DFT results

Crystal; Symmetry; Functional; Remark; Result
Li2IrGa intermetallic; F-43m; GGA-PBEsol; -; unit cell volume (Z = 4) 207.4 Å³
NiCuAl intermetallic; I-4m2; EAM (force field); doubtful; unit cell volume (Z = 2) 93.02 Å³
MgRhPd14 intermetallic; Amm2; r²SCAN; -; cell volume V (Z = 2) 478.7 Å³
Au5SiP; P4/mmm; r2SCAN+rVV10; -; volume of the unit cell (Z = 1) 122.5 Å³